Calculated properties

We ran r2SCAN meta-GGA on Zn₂Sr₃As₄ in C2/m and found that its formation energy is -1.0 eV/atom.

When MoTiGd₂O₈ in I4̄ is calculated with r2SCAN meta-GGA, the Curie temperature is 2.2 K, the mean field temperature is 3.4 K, the Curie Weiss temperature is -3.8 K and the magnon bandwidth is 0.26 meV.

When a neutral vanadium vacancy in VSnO₄ in P1̄ (V-rich) is calculated with r²SCAN+U, the formation energy is 8.2 eV.

When monoclinic double perovskite NbInSr₂O₆ is calculated with B3LYP, the calculated band gap is 5.4 eV.

We ran r²SCAN+U on CoZnCaF₆ in P3̄1c and found that its gap slope with pressure is -5.9 meV/GPa, its calculated gap slope with log volume is 0.48 eV, its calculated least direct gap slope with log volume is 0.52 eV, its log moment slope with log volume is -0.01 and its hydrostatic bulk modulus is 81.5 GPa.

We ran MACE-MPA-0 (machine-learned potential) on MgHfAu4Zn2 in P4/mmm and found that its lowest optical phonon at the zone centre (negative if imaginary) is 21.18 cm⁻¹.

We ran r2SCAN meta-GGA on ZnRu₂La₂ in C2/c and found that its unscreened plasma energy of free electrons is 2.10 eV, its least unscreened plasma energy over polarisations is 1.76 eV, its lowest plasmon is 13.40 eV, its sunlight absorbed by an opaque piece is 44 %, its daylight through a 10 nm film is 19 % and its width of hyperbolic range is 0.00 eV.

When PbTi0.25Sn0.75O3/CaHfO3, (001) orientation, at the in-plane lattice constant of PbTi0.25Sn0.75O3 is calculated with a dielectric-dependent hybrid + spin-orbit coupling, the hole barrier from the first layer into the second is 0.817 eV, the calculated first layer's gap is 3.45 eV and the calculated second layer's gap is 6.63 eV.